Computed values

| Compound | Space group | Method | Remark | Result |
|---|---|---|---|---|
| CsRb3Co2O4 | Amm2 | DFT (r2SCAN) | another spin order may be lower | magnetic moment 6.0 μB/formula unit |
| potassium mercury tin telluride (K2HgSnTe4) | I-42m | DFT (r2SCAN) | - | magnetic moment per formula unit 0.00 μB |
| strontium yttrium tin oxide (Sr2YSnO6) | P2_1/c | DFT (r2SCAN) | - | magnetic moment 1.0 μB/formula unit |
| Ca3MnNiO6 | R-3c | DFT (r2SCAN) | - | total magnetic moment 1.00 μB per formula unit |
| cobalt fluoride (CoF2) | P4_2/mnm | DFT (r2SCAN) | - | total spin moment 0.00 μB per formula unit |
| Ba3SnSi2O9 | C2/c | r²SCAN+rVV10 | - | M_tot per f.u. 0.00 μ_B |
| Ba-Hg-Sn compound BaHgSn | P6_3/mmc | DFT (PBE) | - | total magnetization 0.00 μB per formula unit |
| titanium vanadium oxide (TiVO4) | Cmcm | DFT (PBE) | another spin order may be lower | magnetic moment per formula unit 0.94 μB |
| indium antimonide (InSb) | P4_2/mnm | DFT (r2SCAN) | - | net moment per formula unit 0.00 μB |
| Eu-Ni-In compound EuNi7In6 | Ibam | PBE+U | another spin order may be lower | total spin moment 7.11 μB/formula unit |
| Rh-Co compound Rh2Co3 | I4/mmm | PBEsol+SOC | - | net moment per formula unit 5.07 μB |
| HfNiSi | Pnma | DFT (r2SCAN) | - | net magnetic moment 0.00 μB per formula unit |